First-principles data

| Crystal | Symmetry | Case | Method | Remark | Result |
|---|---|---|---|---|---|
| Sc3Mg2Ni3 | P63/mcm, No. 193 | - | r²SCAN | - | absorption of a small sphere in water (400 to 700 nm) 19 μm²/μm³; absorption of a small sphere in water (700 to 1350 nm) 5.0 μm²/μm³ |
| BiGaO3 | Pmc21 | - | HSE | - | lattice constant a 3.621 Å; lattice constant b 5.869 Å; lattice constant c 6.081 Å; density 8.395 g/cm³; mean distance to the nearest neighbour 1.945 Å |
| La8As3Se5 | R-3m, No. 166 | - | r²SCAN+rVV10 | - | wavelength (dip in reflectance) 720 nm; reflectance (dip in reflectance) 6 % |
| Cs2RbTlCl4 | P2/m, No. 10 | - | r²SCAN+rVV10 | - | field gradient Vzz (Rb) 1.78 ×10²¹ V/m²; field gradient's asymmetry (Rb) 0.23; quadrupole coupling size (Rb) 5.73 MHz; highest NQR line (Rb) 2.89 MHz; field gradient Vzz (Tl) 2.10 ×10²¹ V/m²; field gradient's asymmetry (Tl) 0.09 |
| Co2Al2PbSi | Imma, No. 74 | - | GGA-PBEsol | - | theoretical band gap 0.00 eV |
| As2Te2Se | R-3m, No. 166 | selenium vacancy defect (VSe), at the allowed chemical potentials that minimize its formation energy | r²SCAN+rVV10 with HSE06 band edges | further charges may be stable | formation energy with Fermi level in mid gap 0.96 eV |
| AgHg2AlTe4 | I-42m, No. 121 | (001) face, terminated by half a plane of Hg over 2 Te, from the bulk band edges | r²SCAN+rVV10 | - | surface electron affinity 4.51 eV |
| Ba3WO6 | P1 | - | r²SCAN | - | theoretical band gap 3.36 eV |
| Ba2CuO3 | Immm, No. 71 | at 300 kelvin | r²SCAN | - | median free path (heat carriers) 28 nm; median speed (heat carriers) 2.5 km/s; median lifetime (heat carriers) 10 ps |
| C14H17BF2N4 | P-1, No. 2 | - | r²SCAN+rVV10 shifted to the HSE06 gap | - | onset of direct absorption at 10 per μm 1.44 eV |
| Ca5Pd2As | I4/mcm | - | r²SCAN | - | bulk modulus 43 GPa |
| CIPS (CuInP2S6) | Cc | holes | HSE06 + SOC | - | Seebeck coefficient at 600 K (doping 1e+18 per cm³) 765 μV/K; Seebeck coefficient at 600 K (doping 1e+19 per cm³) 567 μV/K; Seebeck coefficient at 600 K (doping 1e+20 per cm³) 369 μV/K; Seebeck coefficient at 600 K (doping 1e+21 per cm³) 174 μV/K |